Simulation summary

formula	space group	case	functional	calculated bandgap [eV]
Ta2HfMg5N8	P-1	-	HSEsol	1.91
InCdHgAgS4	Pc	-	HSE	1.43
ScNiSn	P-62m	(10-10) surface, 6.2 Å film	HSE	0.00
InIrMg2	P63/mmc	-	r²SCAN	0.00
Sr2TeF2	I4/mmm	-	G0W0 with spin-orbit coupling	4.13
Ga2Na2Se3Te	C2	-	SCAN0	3.54
AlLiGe2As4	I-4	-	HSE	1.32
CrSr3SbO7	I4mm	-	HSE	1.90